DFT results

r2SCAN+rVV10 gives cubic Cs2PbGeBr6 in Fm-3m a ⟨V_Bader⟩(Cs) of 42.2 Å³, a ⟨V_Bader⟩(Pb) of 23.8 Å³, a ⟨V_Bader⟩(Ge) of 16.6 Å³ and a ⟨V_Bader⟩(Br) of 40.2 Å³. r2SCAN predicts that Yb2RhOsO6 in C2/m has a magnetic polarization J of 0.30 T and a spin polarization ratio at the Fermi level of -100 %. PBEsol gives tetragonal GdCuOSe in P4/nmm (+1.5% strain applied along the [100] axis) a maximum site-projected spin moment of 6.830 Bohr magnetons, an energy difference ΔE with respect to the unstrained lattice of 1.647 meV atom⁻¹ and a uniaxial normal stress (compression negative) of 2.186 GPa. HSE06 predicts that monoclinic Ag4Br2Cl2F in C2/m has a magnitude of the largest Br magnetic moment within atomic spheres of 0.16 Bohr magnetons, a magnitude of the largest Ag magnetic moment within atomic spheres of 0.13 Bohr magnetons and a magnitude of the largest Cl magnetic moment within atomic spheres of 0.10 Bohr magnetons. r2SCAN with HSE06 band edges predicts that the c-BN(110)/FeB4 interface (remark: this method failed its lab check) has an n-type barrier height of 2.93 eV and a p-type barrier height of 2.85 eV. vdW-DF-cx gives tetragonal Ba2Ag3Se2P2 in I4/mmm a mean atomic volume of 25.1 Å³ per atom. r2SCAN+rVV10 gives orthorhombic Li2InNiF8 in Cmmm a maximum site-projected spin moment of 0.916 Bohr magnetons. r2SCAN+rVV10 predicts that Fm-3m TbN(100) covered by Pnma YAlO3(100) has a work per unit area to separate the interface into two free surfaces of 0.99 J m-2, a closest atomic contact across the interface of 2.42 Å and an interfacial dipole shift of 0.20 eV. r2SCAN+rVV10 shifted to the HSE06 gap predicts that monoclinic Na3ErCl6 in P2_1/c has a refractive index in the long-wavelength limit of 1.68, an optical dielectric constant of 2.81, an index of refraction at 589 nm of 1.70, a Δn(λ → ∞) of 0.007, a Δn at 589 nm of 0.007 and an Abbe number Vd of 44. HSE06 gives tetragonal Zn2GeSiAs4 in I-42m a calculated minimum direct band gap of 0.570 eV. r2SCAN predicts that cubic Ca3Co4Sn4 in I-43m has a mean Bader effective charge QB of Ca of 1.36 e, a mean Bader effective charge QB of Co of -0.40 e and a mean Bader effective charge QB of Sn of -0.62 e. r2SCAN predicts that the (11-20) surface of rhombohedral SrCaRhGa in R3m (slab thickness = 10.6 Å) has a mean distance to the closest neighbouring atom of 2.724 Å, a film thickness (nucleus to nucleus) of 8.828 Å and a shortest interatomic distance d_min of 2.366 Å. r2SCAN predicts that orthorhombic Sr2Au2ZnSi5 in Amm2 has a cell parameter a of 6.274 Å, a length of lattice vector b of 6.195 Å, a c of 10.15 Å, a density of 6.525 g/cm^3, a mean distance to the closest neighbouring atom of 2.676 Å and a shortest Zn nearest-neighbour distance of 2.591 Å. r2SCAN+U predicts that monoclinic Mn2O3(OH) in Pm has a calculated direct gap Eg^dir of 1.52 eV. r2SCAN gives TiVInC in P-3m1 a mean atomic volume of 14.1 Å³ per atom. r2SCAN predicts that hexagonal Zr3Ta2Sn3 in P6_3/mcm has a K0 of 132 GPa.